Calculated properties

Compound  Symmetry  Method  Remark  Optical absorption edge at 1 μm⁻¹ (direct transitions only) [eV]  Computed absorption onset relative to the band gap [eV]  Optical absorption edge at 10 μm⁻¹ (direct transitions only) [eV]  589 nm absorption coefficient due to k-conserving transitions [per μm]  Ideal solar cell efficiency for a 0.5 μm thick absorber with direct absorption only [%]
SiH2Br2  Fdd2, no. 43  r2SCAN+rVV10 shifted to the HSE06 gap  -  6.21  0.37  6.41  0.00  0.0
C10H18I2O4Sn  C2/c  r2SCAN+rVV10 shifted to the HSE06 gap  -  4.74  0.01  5.06  0.00  0.0
ZnGa2SeS3  P1  r2SCAN shifted to the HSE06 gap  -  3.27  0.11  4.04  0.00  2.5
K3NdDy2O6  C2/m, no. 12  r2SCAN shifted to the HSE06 gap  4f levels left out  5.50  0.14  5.67  0.00  0.0